DFT results

La3Si6N11 [#100] by DFT-r2SCAN -> conduction-band density of states effective mass 5.80 m_e, lightest principal electron mass 1.79 m_e, heaviest principal electron mass 30.96 m_e, splitting between the lowest and next conduction bands at the conduction band minimum 0.04 eV, hole DOS mass 1.60 m_e, effective hole mass m_h* along the direction of smallest mass 1.21 m_e
TmNi4B4 [P42/nmc] by DFT-PBE -> ρ 8.37 g/cm^3, N(E_F) 0.67 per eV per atom
Na2BaUOS4 [#6] by DFT-HSE06 -> calculated band gap E_g 1.6 eV
Mg2SiS4 [I-4] by DFT-r2SCAN -> total magnetic moment per atom 0.0 Bohr magnetons per atom